First-principles data

intermetallic FeGa (Pm-3m, No. 221) by r2SCAN+SOC → M_tot 2.23 μB per formula unit
intermetallic ScZr2TiBi2 (I4mm, No. 107) by r2SCAN → total magnetic moment per formula unit 0.00 μB
calcium rhenium fluoride CaReF6 (R-3m, No. 166) by r2SCAN (remark: another spin order may be lower) → magnetic moment 3.00 μB/formula unit
SnMgCs2Po4 (I-42m, No. 121) by r2SCAN+rVV10 → net moment 0.00 μB/formula unit
fluorite-type SrCl2 (Fm-3m) by r2SCAN+D3 → magnetic moment 0.00 μB per formula unit
K2TlCu2Cl6 (P-1) by r2SCAN+rVV10 → magnetic moment per formula unit 1.00 μB
Na4BeP2 (R-3m) by r2SCAN+rVV10 → magnetic moment 0.00 μB/formula unit
NiSnPF (P4/mmm, No. 123) by PBEsol (remark: another spin order may be lower) → net moment 0.77 μB/formula unit
rubidium scandium oxide RbScO2 (R-3m, No. 166) by r2SCAN → total magnetic moment per formula unit 0.00 Bohr magnetons
intermetallic TaCrMnGa (F-43m, No. 216) by r2SCAN → total magnetic moment per formula unit 3.0 Bohr magnetons
GaMn4Sr7Sb4O24 (P1, No. 1) by HSE06 → magnetic moment 1.00 μB/formula unit
ilmenite cadmium titanate (R-3, No. 148) by r2SCAN → magnetic moment per formula unit 0.00 μB
platinum silver hydride PtAg4H (R-3m, No. 166) by r2SCAN+D4 → net moment per formula unit 0.00 μB
thallium gold sulfide TlAuS2 (P4/mbm, No. 127) by r2SCAN → magnetic moment 0.00 μB per formula unit
Ga2MgSiAs4 (I-42m, No. 121) by r2SCAN+rVV10 → magnetic moment per formula unit 0.00 μB
Sb2SeCl (R-3m) by r2SCAN+rVV10 → total magnetic moment 0.00 μB/formula unit
RuGaO3 (R-3) by PBEsol (remark: another spin order may be lower) → net moment 1.0 μB/formula unit
SrLi2GeTe4 (I-42m, No. 121) by HSE06+D3 → magnetic moment 0.00 μB/formula unit
post-perovskite RhCaO3 by vdW-DF-cx → net magnetic moment 0.90 μB per formula unit
lithium vanadium carbide LiV4C4 (I4/m, No. 87) by r2SCAN → total spin moment 0.00 μB/formula unit
Mn2STe (R-3m, No. 166) by r2SCAN (remark: not the ground state) → magnetic moment 9.41 μB/formula unit
ZrVS2Se2 (Pm) by vdW-DF-C09 (remark: another spin order may be lower) → total magnetic moment 1.03 μB per formula unit
cesium indium chromium chloride Cs2InCrCl6 (Cmmm, No. 65) by r2SCAN+U → net magnetic moment 0.00 μB per formula unit
Ni2Ge (dinickel germanide) (P6_3/mmc, No. 194) by r2SCAN → net moment 0.00 μB/formula unit
A15 niobium-tin (Pm-3n, No. 223) by LDA → net moment per formula unit 0.00 μB
intermetallic MnFePdNi (Pmm2, No. 25) by LDA (remark: another spin order may be lower) → total spin moment 7.04 μB/formula unit
strontium ruthenium phosphide SrRuP (P2_13, No. 198) by PBE → total spin moment 0.00 μB/formula unit
NbS2Br2 (C2/m, No. 12) by PBE → net moment 0.00 μB/formula unit
Ga2SrSb2O7 (R32, No. 155) by r2SCAN+rVV10 → magnetic moment 0.00 μB/formula unit
Li2MnVO5 (P4/nmm) by PBE+U (remark: another spin order may be lower) → magnetic moment 4.00 μB/formula unit
RbTlO4C (P-6, No. 174) by r2SCAN → magnetic moment per formula unit 0.00 μB
HfNiTeO6 (P-31c, No. 163) by r2SCAN+U → total spin moment 0.00 μB/formula unit